{"compound": "tetragonal SrCu2Ge2", "space_group": "I4/mmm, No. 139", "method": "r2SCAN meta-GGA", "percent expansion of the a axis for 1% volume expansion": 0.33, "relative change in cell parameter c (%) for a relative volume change of 1%": 0.34}
{"compound": "C49 HfSi2", "space_group": "Cmcm", "method": "r2SCAN meta-GGA", "percent expansion of the a axis for 1% volume expansion": 0.28, "axial strain εb (%) at a volume strain of 1%": 0.49, "relative change in cell parameter c (%) for a relative volume change of 1%": 0.22}
{"compound": "triclinic Li6CuB4O10", "space_group": "P-1, No. 2", "method": "r2SCAN meta-GGA", "percent expansion of the a axis for 1% volume expansion": 0.60, "axial strain εb (%) at a volume strain of 1%": 0.32, "relative change in cell parameter c (%) for a relative volume change of 1%": 0.13}
{"compound": "benitoite-type BaSi4O9", "method": "r2SCAN meta-GGA", "percent expansion of the a axis for 1% volume expansion": 0.38, "relative change in cell parameter c (%) for a relative volume change of 1%": 0.24}
{"compound": "triclinic Cs2LiNbS4", "space_group": "P-1, No. 2", "method": "r2SCAN+rVV10", "percent expansion of the a axis for 1% volume expansion": 0.25, "axial strain εb (%) at a volume strain of 1%": 0.43, "relative change in cell parameter c (%) for a relative volume change of 1%": 0.33}